triclinic CdZnMgSe2Te [P1, No. 1] by r2SCAN -> calculated bandgap 1.7 eV
cubic PtTa [Pm-3m, No. 221], at the lattice parameters of TaCo by PBEsol -> calculated bandgap 0.0 eV [lab value: unstrained PtTa (phase not stated): band gap = 0 eV (a metal, no gap)]
orthorhombic Hg2Cd3S4Te [Imm2, No. 44], 1 GPa by r²SCAN+D4 -> calculated bandgap 0.3 eV
orthorhombic BaSiO3 [P2_12_12_1, No. 19] by HSE06 -> calculated bandgap 6.3 eV
Zr4Ti4CuAg3 [Cm], +3% biaxial strain in the (010) plane, other dimensions held by LDA -> calculated bandgap 0.0 eV
CaSnS2 [P4/mmm] by SCAN -> calculated bandgap 0.0 eV
PbGe2O6 [P-31m] by r2SCAN -> calculated bandgap 0.6 eV
ScBN2 [P3m1], (11-20) surface, 6.1 Å film by HSE06 -> calculated bandgap 1.9 eV
trigonal PuYRbBr6 [P-31c, No. 163] by HSE06 -> calculated bandgap 1.6 eV
monoclinic IrMgCa2O6 [C2/m, No. 12] by r2SCAN -> calculated bandgap 0.4 eV
tetragonal Al12NbTi6Ta5 [I4/mmm, No. 139] by HSE06 -> calculated bandgap 0.0 eV
orthorhombic Nb3TaTi2 [Cmmm, No. 65] by vdW-DF-C09 -> calculated bandgap 0.0 eV
orthorhombic Al2Ag3Y [Cmcm, No. 63] by r2SCAN -> calculated bandgap 0.0 eV
triclinic HgZn3Mg4As4 [P1, No. 1] by PBE0 -> calculated bandgap 1.2 eV
monoclinic NpTl2O2Cl4 [C2/m, No. 12] by r²SCAN+rVV10 -> calculated bandgap 1.3 eV
EuCl3 [P21/m] by HSE06 -> calculated bandgap 1.5 eV
orthorhombic PtCuIrNb [Pmmm, No. 47] by HSE06 -> calculated bandgap 0.0 eV
rhombohedral Mg2SeTe [R-3m, No. 166] by r2SCAN -> calculated bandgap 1.0 eV
monoclinic SnZn3Cs2Te6 [C2/c, No. 15] by r²SCAN+rVV10 -> calculated bandgap 0.6 eV
tetragonal BaCuAmO5B [P4bm, No. 100] by r2SCAN -> calculated bandgap 0.2 eV
MnSi2, (001) film, about 15 Å thick, with Sn for the outermost Si by HSEsol -> calculated bandgap 0.0 eV
monoclinic Tc2AgRbO8 [C2/m, No. 12] by r2SCAN -> calculated bandgap 2.2 eV
monoclinic Bi2In2Ba2P [C2/m, No. 12], (0 1 0) surface, 6.5 Å thick film by HSE06 -> calculated bandgap 0.0 eV
monoclinic Al2Zn2S5 [P2_1, No. 4] by HSE06 -> calculated bandgap 4.3 eV
tetragonal HgMgSe2 [P-4m2, No. 115], under biaxial strain of +3.6% in the (001) plane, other dimensions fixed by RS-DDH -> calculated bandgap 1.1 eV
Rb2SrCdBr6 [P21/c] by HSE06 -> calculated bandgap 4.7 eV
orthorhombic FeCu5Y2Ba4O14 [Cmmm, No. 65] by HSE06 -> calculated bandgap 0.1 eV
Bi2ZnB2O7 [Pba2] by HSE06 -> calculated bandgap 3.7 eV [lab value: Bi2ZnB2O7 (phase not stated): band gap = 3.03 eV]
triclinic BiPbAsO5 [P-1, No. 2] by HSE06 -> calculated bandgap 4.3 eV
PrMn2GeSi [I4mm] by HSE06 -> calculated bandgap 0.0 eV
XeC2O4F2 [C2/m], -4.5% biaxial strain in the (100) plane by HSE12 -> calculated bandgap 5.3 eV
orthorhombic NiNbSi3 [Cmmm, No. 65] by r2SCAN -> calculated bandgap 0.0 eV